Calculated properties

At the r²SCAN+U level, Li2Ni3TeO8 (space group C2/m) shows a maximum local moment m_max of 1.66 μB, a Js of 0.00 T and an energetic preference for ferromagnetism over the lowest-lying alternative ordering of -2 meV per magnetic atom.